Simulation summary

compound	space group	theory	remark	result
rhombohedral Rb3Sc3USe8	No. 166	r2SCAN+rVV10	-	crystal density 4.75 g/cm3
amorphous Si42Al38B20 oxide	-	r2SCAN+rVV10	a learned potential made the glass	mass per unit volume 2.361 g/cm3; Young's modulus E 77.311 GPa; average cation coordination 3.947; average bond distance 1.650 Å; formation energy per atom -2.933 eV per atom
rhombohedral ScHfN2	No. 166	r²SCAN	-	crystal density 9.10 g/cm3; E_hull (compound itself excluded from the hull) -3 meV per atom; cohesive energy per atom 7.10 eV per atom; D(EF) 0.22 per eV per atom
cubic CsRbTlAsTe3	No. 198	r2SCAN+rVV10	-	crystal density 5.21 g/cm3; E_hull (compound itself excluded from the hull) 20 meV per atom; cohesive energy per atom 2.75 eV per atom